With r2SCAN and r2SCAN+rVV10, we obtain for AsS2 (C2) (remark: signs depend on the cell's orientation) a Pockels coefficient (r22) of 14.1 pm/V, a Pockels coefficient (r12) of 0.85 pm/V, a Pockels coefficient (r43) of 0.58 pm/V, a Pockels coefficient (r61) of 0.54 pm/V, a Pockels coefficient (r41) of 0.51 pm/V and a Pockels coefficient (r52) of 0.48 pm/V.
With r2SCAN and r2SCAN+rVV10, we obtain for defect chalcopyrite CdGa2Se4 (remark: signs depend on the cell's orientation) a Pockels coefficient (r41) of 3.88 pm/V, a Pockels coefficient (r63) of 3.17 pm/V, a Pockels coefficient (r13) of 0.71 pm/V and a Pockels coefficient (r51) of 0.64 pm/V.
Calculations on CaGe4O9 (C2) with r²SCAN (remark: signs depend on the cell's orientation) yield a Pockels coefficient (r43) of 0.22 pm/V and a Pockels coefficient (r52) of 0.04 pm/V.
Calculations on AlO4P (P21) with r²SCAN (remark: signs depend on the cell's orientation) yield a Pockels coefficient (r61) of -0.27 pm/V, a Pockels coefficient (r52) of 0.18 pm/V and a Pockels coefficient (r63) of 0.10 pm/V.